Simulation summary

| compound | symmetry | functional | result |
|---|---|---|---|
| BaMnF4 | #140 | r2SCAN+U | electron DOS effective mass 0.64 mₑ; electron effective density of states (Nc) at 300 K 1.3e+19 cm^-3; energy of the next same-spin conduction band above the lowest conduction band 1.34 eV; hole effective mass 11 mₑ; m*_DOS,h 15 mₑ; valence band effective density of states N_v at 300 K 1.4e+21 cm^-3 |
| LiTlPaCl6 | #163 | r2SCAN+rVV10 | electron DOS effective mass 19 mₑ; electron effective density of states (Nc) at 300 K 2.1e+21 cm^-3; energy of the next same-spin conduction band above the lowest conduction band 0.00 eV; energy distance to the bottom of the conduction band of opposite spin 0.34 eV; m*_DOS,h 24 mₑ; valence band effective density of states N_v at 300 K 3e+21 cm^-3 |
| AlPS4 | #2 | r2SCAN+rVV10 | electron DOS effective mass 2.0 mₑ; electron effective density of states (Nc) at 300 K 7.2e+19 cm^-3; energy separation to the next conduction band 0.01 eV; hole effective mass 1.9 mₑ; m*_DOS,h 3.6 mₑ; valence band effective density of states N_v at 300 K 1.7e+20 cm^-3 |
| La2Be2SiO7 | #113 | DFT-r2SCAN | electron DOS effective mass 11 mₑ; electron effective density of states (Nc) at 300 K 9.5e+20 cm^-3; energy separation to the next conduction band 0.00 eV; hole effective mass 2.8 mₑ; m*_DOS,h 2.6 mₑ; valence band effective density of states N_v at 300 K 1e+20 cm^-3 |
| BaBeP2O7 | #2 | DFT-r2SCAN | electron DOS effective mass 0.51 mₑ; electron effective density of states (Nc) at 300 K 9e+18 cm^-3; energy separation to the next conduction band 0.34 eV; hole effective mass 8.0 mₑ; m*_DOS,h 7.1 mₑ; valence band effective density of states N_v at 300 K 4.7e+20 cm^-3 |
| LaZn3P3 | #62 | DFT-r2SCAN | electron DOS effective mass 0.57 mₑ; electron effective density of states (Nc) at 300 K 1.1e+19 cm^-3; energy separation to the next conduction band 0.00 eV; hole effective mass 0.64 mₑ; m*_DOS,h 0.76 mₑ; valence band effective density of states N_v at 300 K 1.7e+19 cm^-3 |
| LiInThCl6 | #163 | r2SCAN+rVV10 | electron DOS effective mass 25 mₑ; electron effective density of states (Nc) at 300 K 3.2e+21 cm^-3; energy separation to the next conduction band 0.00 eV; hole effective mass 1.1 mₑ; m*_DOS,h 1.1 mₑ; valence band effective density of states N_v at 300 K 2.7e+19 cm^-3 |
| Th(C2O4)2·4H2O | C2/c | r2SCAN+rVV10 | electron DOS effective mass 3.1 mₑ; electron effective density of states (Nc) at 300 K 1.3e+20 cm^-3; energy separation to the next conduction band 0.16 eV; hole effective mass 7.6 mₑ; m*_DOS,h 14 mₑ; valence band effective density of states N_v at 300 K 1.3e+21 cm^-3 |
| TlGaCr2O8 | #164 | DFT-r2SCAN | electron DOS effective mass 20 mₑ; electron effective density of states (Nc) at 300 K 2.2e+21 cm^-3; energy separation to the next conduction band 0.00 eV; hole effective mass 2.6 mₑ; m*_DOS,h 4.8 mₑ; valence band effective density of states N_v at 300 K 2.6e+20 cm^-3 |
| C10H10N4S | P-1 | r2SCAN+rVV10 | electron DOS effective mass 2.7 mₑ; electron effective density of states (Nc) at 300 K 1.1e+20 cm^-3; energy separation to the next conduction band 0.32 eV; hole effective mass 3.2 mₑ; m*_DOS,h 5.2 mₑ; valence band effective density of states N_v at 300 K 3e+20 cm^-3 |
| Ag3UBr2Cl6 | #12 | r2SCAN+U | electron DOS effective mass 12 mₑ; electron effective density of states (Nc) at 300 K 1.1e+21 cm^-3; energy of the next same-spin conduction band above the lowest conduction band 0.00 eV; energy distance to the bottom of the conduction band of opposite spin 0.49 eV; hole effective mass 2.3 mₑ; m*_DOS,h 2.7 mₑ |
| DyWO4Br | P-1 | DFT-r2SCAN | electron DOS effective mass 1.6 mₑ; electron effective density of states (Nc) at 300 K 5.1e+19 cm^-3; energy separation to the next conduction band 0.17 eV; hole effective mass 1.2 mₑ; m*_DOS,h 5.7 mₑ; valence band effective density of states N_v at 300 K 3.5e+20 cm^-3 |
| K2UTaO6 | #225 | r2SCAN+U | electron DOS effective mass 8.6 mₑ; electron effective density of states (Nc) at 300 K 6.3e+20 cm^-3; energy of the next same-spin conduction band above the lowest conduction band 0.00 eV; m*_DOS,h 39 mₑ; valence band effective density of states N_v at 300 K 6.2e+21 cm^-3; ΔE to next VB (same spin) 0.89 eV |
| Sr2AlNbO6 | #225 | DFT-r2SCAN | electron DOS effective mass 3.5 mₑ; electron effective density of states (Nc) at 300 K 1.7e+20 cm^-3; energy separation to the next conduction band 0.00 eV; hole effective mass 1.8 mₑ; m*_DOS,h 5.1 mₑ; valence band effective density of states N_v at 300 K 2.9e+20 cm^-3 |
| NpCm2O6 | P-3m1 | DFT-r2SCAN | electron DOS effective mass 9.9 mₑ; electron effective density of states (Nc) at 300 K 7.8e+20 cm^-3; energy of the next same-spin conduction band above the lowest conduction band 0.14 eV; hole effective mass 8.4 mₑ; m*_DOS,h 10 mₑ; valence band effective density of states N_v at 300 K 8.2e+20 cm^-3 |
| TlAgPuCl6 | #163 | r2SCAN+rVV10 | electron DOS effective mass 18 mₑ; electron effective density of states (Nc) at 300 K 2e+21 cm^-3; energy of the next same-spin conduction band above the lowest conduction band 0.28 eV; hole effective mass 2.7 mₑ; m*_DOS,h 3.4 mₑ; valence band effective density of states N_v at 300 K 1.6e+20 cm^-3 |
| CsSmSnS3 | #11 | r2SCAN+rVV10 | electron DOS effective mass 0.92 mₑ; electron effective density of states (Nc) at 300 K 2.2e+19 cm^-3; energy separation to the next conduction band 0.48 eV; hole effective mass 1.5 mₑ; m*_DOS,h 4.5 mₑ; valence band effective density of states N_v at 300 K 2.4e+20 cm^-3 |
| HfSn(PO4)2 | #12 | DFT-r2SCAN | electron DOS effective mass 7.4 mₑ; electron effective density of states (Nc) at 300 K 5.1e+20 cm^-3; energy separation to the next conduction band 0.54 eV; hole effective mass 1.8 mₑ; m*_DOS,h 2.9 mₑ; valence band effective density of states N_v at 300 K 1.2e+20 cm^-3 |
| NiSiSe3 | C2/m | r2SCAN+rVV10 | electron DOS effective mass 1.1 mₑ; electron effective density of states (Nc) at 300 K 2.7e+19 cm^-3; energy separation to the next conduction band 0.20 eV; hole effective mass 3.2 mₑ; m*_DOS,h 6.1 mₑ; valence band effective density of states N_v at 300 K 3.8e+20 cm^-3 |
| orthorhombic LaS2 | - | DFT-r2SCAN | electron DOS effective mass 0.45 mₑ; electron effective density of states (Nc) at 300 K 7.6e+18 cm^-3; energy separation to the next conduction band 0.31 eV; hole effective mass 0.80 mₑ; m*_DOS,h 2.6 mₑ; valence band effective density of states N_v at 300 K 1.1e+20 cm^-3 |
| wadsleyite (Mg2SiO4) | - | DFT-r2SCAN | electron DOS effective mass 0.41 mₑ; electron effective density of states (Nc) at 300 K 6.5e+18 cm^-3; energy separation to the next conduction band 2.34 eV; hole effective mass 2.6 mₑ; m*_DOS,h 9.7 mₑ; valence band effective density of states N_v at 300 K 7.5e+20 cm^-3 |
| Cs2KV3F12 | P-1 | r2SCAN+U | electron DOS effective mass 19 mₑ; electron effective density of states (Nc) at 300 K 2.1e+21 cm^-3; energy of the next same-spin conduction band above the lowest conduction band 0.00 eV; energy distance to the bottom of the conduction band of opposite spin 1.24 eV; m*_DOS,h 17 mₑ; valence band effective density of states N_v at 300 K 1.8e+21 cm^-3 |
| RbTl2NbBr8 | #10 | r2SCAN+rVV10 | electron DOS effective mass 3.0 mₑ; electron effective density of states (Nc) at 300 K 1.3e+20 cm^-3; energy separation to the next conduction band 0.07 eV; hole effective mass 0.88 mₑ; m*_DOS,h 2.1 mₑ; valence band effective density of states N_v at 300 K 7.6e+19 cm^-3 |
| C8H7BrO4 | #14 | r2SCAN+rVV10 | electron DOS effective mass 2.6 mₑ; electron effective density of states (Nc) at 300 K 1.1e+20 cm^-3; energy separation to the next conduction band 0.00 eV; hole effective mass 5.7 mₑ; m*_DOS,h 4.7 mₑ; valence band effective density of states N_v at 300 K 2.5e+20 cm^-3 |